Computed values

Calculations on Ba2SrF6 [Immm] (at 300 K) with r²SCAN yield a cubic anharmonicity of the forces at classical thermal amplitudes as a percentage of the harmonic term of 23, a percent 4-phonon contribution to τ⁻¹ of heat-carrying phonons of 7 and a 100 × κ<sub>C</sub>/(κ<sub>P</sub> + κ<sub>C</sub>) of 5. With r²SCAN, we obtain for cubic Sr<sub>2</sub>MgGa [Fm-3m] a calculated bandgap energy of 0.00 eV. Calculations on a freestanding sheet of orthorhombic WReS<sub>4</sub> [Pmmn] (3 ML) with vdW-DF3-opt2 yield a cleaving energy of 0.44 J/m^2. With r²SCAN, we obtain for CoV2Se4 [C2/m] an electron band mass of 1.90 m₀.